Computed values

According to r2SCAN+U and HSE06, Mn1 O9 Sr3 Ti2 (space group #164) has an ε_s of 75.5. At the DFT (r2SCAN) level, Ac1 F8 Hg1 K2 (space group #2) shows a magnitude of the spin contribution to the mercury magnetic moment in the presence of SOC of 0.32 Bohr magnetons and a total spin magnetic moment with spin-orbit coupling of 0.97 μB per formula unit. At the r2SCAN+rVV10 level, a Ga3 La3 Pt8(130) slab (space group #71) shows a specific surface energy of 1.35 J/m². At the DFT (r2SCAN) level, Al1 F4 K1 (space group #127) shows an E_f of -3.65 eV per atom. At the DFT (r2SCAN) level, Am1 Mo1 O5 (space group #14) shows a distance between the nearest molybdenum and oxygen atoms of 1.75 angstrom and a distance between the nearest americium and oxygen atoms of 2.10 angstrom. At the hybrid DFT (HSE06) level, a native Be interstitial in Be2 Se3 Zn1 (space group #9) shows an ε(2+/+) − E_v of 2.55 eV, an E_c − ε(2+/+) of 0.98 eV, an ε(-/2-) − E_v of 2.81 eV and an E_c − ε(-/2-) of 0.73 eV. At the r2SCAN+rVV10 level, Al11 N1 O15 (space group #8) shows a B_0 of 221 GPa. According to r2SCAN+U, Cs2 F12 Rb1 V3 (space group #2) has an average Bader volume of Cs of 37.0 Å^3, an average Bader volume of Rb of 24.2 Å^3, an average Bader volume of V of 7.8 Å^3 and an average Bader volume of F of 15.2 Å^3. At the DFT (PBEsol) level, Ir1 Na1 Se2 (space group #160) shows a lowest optical-branch frequency at the BZ center (negative for an imaginary mode) of 103.6 cm-1. At the DFT (r2SCAN) level, Na6 O5 Zr1 (space group #107) shows a DOS effective mass m_d* of the conduction band of 0.47 m_e, a N_C (300 K) of 8.2e+18 cm⁻³, an E_CB2 − E_CB1 of 2.56 eV, a hole eff. mass of 4.0 m_e, a density-of-states mass m_d* for holes of 3.9 m_e and an effective valence band density of states (300 K) of 1.9e+20 cm⁻³. According to DFT (r2SCAN), O6 Pt3 Sr1 (space group #65) has a G-modulus of 65.2 GPa, an elastic modulus of 176 GPa, a ν of 0.35, a ρ of 10.3 g/cc, a K of 198 GPa and a Ranganathan–Ostoja-Starzewski anisotropy index of 0.90. At the r2SCAN with spin–orbit coupling level, holes in Al3 Ba3 P5 (space group #167) shows a Seebeck coefficient S at T = 600 K and doping concentration 1e+18 cm⁻³ of 662 μV/K, a Seebeck coefficient S at T = 600 K and doping concentration 1e+19 cm⁻³ of 463 μV/K, a Seebeck coefficient S at T = 600 K and doping concentration 1e+20 cm⁻³ of 264 μV/K and a Seebeck coefficient S at T = 600 K and doping concentration 1e+21 cm⁻³ of 59 μV/K. At the hybrid DFT (HSE06) level, RuBr4 (space group P2/m) shows a theoretical min. direct gap of 1.56 eV. According to r2SCAN+rVV10, Br6 In1 K2 Tl3 (space group #12) has an electron effective mass m* of 0.42 m_e. At the r2SCAN+rVV10 level, C12H16Br2N4NiO4 (space group #14) shows a m(Ni) of 1.65 Bohr magnetons. According to r2SCAN+rVV10, C8H22N2O7 (space group #4) has a volume per atom of 7.9 Å³ per atom. At the r2SCAN+D3(BJ) level, Nb1 S4 Se4 W3 (space group #187) (-1% biaxial strain in the (0001) plane) shows an out-of-plane strain normal to (0001) of 0.369 %. At the DFT (PBEsol) level, Ni1 P1 Ta1 (space group #187) shows an average DOS within approximately ±0.2 eV of the Fermi level of 0.166 states/eV per atom, a mean carrier speed at the Fermi energy of 3.517 10⁵ m/s, a polycrystalline shear modulus in the Voigt-Reuss-Hill approximation of 117.7 GPa, a VRH-averaged elastic modulus E of 304.4 GPa, a C11 of 414.9 GPa and a C12 of 220.3 GPa. At the DFT (r2SCAN) level, Se2 Si1 Y3 (space group #71) shows an electrical resistivity due to phonon scattering at 300 K in the direction of highest conductivity, calculated with r²SCAN of 17.11 μΩ-cm, a r2SCAN electrical resistivity anisotropy ratio (max/min) of 1.22, a phonon-limited resistivity at 77 K from the Ziman formula (r2SCAN) of 2.79 μΩ-cm, a temperature coefficient of resistivity (TCR) due to electron-phonon scattering at 300 K, calculated with r2SCAN of 0.369 % per K, a Drude relaxation time at 300 K of 15.6 fs and a ħω_p (r²SCAN) of 4.02 eV. According to r2SCAN+rVV10, Br6 Cs1 Rb2 Tl3 (space group #12) has a cesium 5p occupation number per atom of 6.0, a DOS-weighted average of E − E_VBM over occupied Cs 5p states of -7.05 eV, a rubidium 4p occupation number per atom of 6.0, a DOS-weighted average of E − E_VBM over occupied Rb 4p states of -9.60 eV, a thallium 6s occupation number per atom of 2.0 and a DOS-weighted average of E − E_VBM over occupied Tl 6s states of -3.36 eV. At the r2SCAN+U level, O8 Sr1 V4 (space group #12) shows a DOS effective mass m_d* of the conduction band of 5.6 m_e, a N_C (300 K) of 3.3e+20 cm⁻³, a splitting between the lowest CB and the next like-spin CB of 0.15 eV, a spin splitting between the conduction band edges of 0.73 eV, a hole eff. mass of 2.1 m_e and a density-of-states mass m_d* for holes of 2.0 m_e. At the r2SCAN+U+rVV10 level, Br6 Ca1 Cs1 Ti1 (space group #5) shows a m(Ti) of 0.89 Bohr magnetons. According to DFT (r2SCAN), Cu6 S8 W1 Zr1 (space group #216) has a powder SHG coefficient of 1.14 pm/V, a d_max for E(2ω) ∥ E(ω) of 1.56 pm/V, a refractive index (RI) of 2.479 and a Miller's delta of 0.008 pm/V. According to r2SCAN+rVV10, P213 RhSi(110) on Amm2 KNbO3(010) (remark: this method failed a lab check: work of separation) has a work of separation of 1.17 J/m².